DFT results

| Crystal | Space group | Method | Remark | Result |
|---|---|---|---|---|
| MgCoMnF₆ | #163 | DFT-HSE06 | - | magnitude of the largest Mn magnetic moment within atomic spheres 4.32 μ_B; magnitude of the largest Co magnetic moment within atomic spheres 2.65 μ_B |
| sigma-Ni2P2O7 | P21/c | DFT-HSE06 | - | magnitude of the largest Ni magnetic moment within atomic spheres 1.75 μ_B |
| TlBi₂MnO₆ | #1 | DFT-HSE06 | - | magnitude of the largest Mn magnetic moment within atomic spheres 3.34 μ_B |
| CaLaFeO₄ | #20 | DFT-HSE06 | - | magnitude of the largest Fe magnetic moment within atomic spheres 3.91 μ_B; magnitude of the largest O magnetic moment within atomic spheres 0.12 μ_B |
| Cs2KZrCl6 | Fm-3m | DFT-HSE06 | - | magnitude of the largest Zr magnetic moment within atomic spheres 0.56 μ_B |
| Cs2SrMnBr6 | P-3m1 | DFT-HSE06 | - | magnitude of the largest Mn magnetic moment within atomic spheres 4.57 μ_B |
| Sr₆Ca₂Mn₃Fe₅O₂₄ | #3 | DFT-HSE06 | - | magnitude of the largest Fe magnetic moment within atomic spheres 3.57 μ_B; magnitude of the largest Mn magnetic moment within atomic spheres 2.76 μ_B |
| CuAuF₅ | #15 | DFT-HSE06 | - | magnitude of the largest Cu magnetic moment within atomic spheres 0.81 μ_B |
| Co₂Te₃O₇(SeO₃) | #62 | DFT-HSE06 | - | magnitude of the largest Co magnetic moment within atomic spheres 2.61 μ_B |
| FeAlO₃ | #62 | DFT-HSE06 | - | magnitude of the largest Fe magnetic moment within atomic spheres 3.96 μ_B |
| Rb₂MoS₃ | #2 | DFT-HSE06 | - | magnitude of the largest Mo magnetic moment within atomic spheres 0.63 μ_B |
| Cr₂ZrO₇ | #58 | DFT-HSE06 | - | magnitude of the largest Cr magnetic moment within atomic spheres 0.84 μ_B; magnitude of the largest O magnetic moment within atomic spheres 0.20 μ_B |
| Sr₆Co₃FeO₁₂ | #5 | DFT-HSE06 | In HSE06's run a moment on Co fell from 1.80 to 0.01 μB. In many like cases that we examined, a state that kept its moment lay lower in HSE06, so this gap may be a higher state's, and far off | magnitude of the largest Fe magnetic moment within atomic spheres 3.92 μ_B; magnitude of the largest Co magnetic moment within atomic spheres 2.97 μ_B; magnitude of the largest O magnetic moment within atomic spheres 0.20 μ_B |
| K2TlUBr6 | C2/m | DFT-HSE06 | - | magnitude of the largest U magnetic moment within atomic spheres 2.78 μ_B |
| Ba₂YbSeO₆ | #225 | DFT-HSE06 | - | magnitude of the largest Yb magnetic moment within atomic spheres 0.97 μ_B |
| MnCr₂MoO₈ | #65 | DFT-HSE06 | - | magnitude of the largest Mn magnetic moment within atomic spheres 2.75 μ_B; magnitude of the largest Cr magnetic moment within atomic spheres 2.34 μ_B; magnitude of the largest Mo magnetic moment within atomic spheres 0.12 μ_B |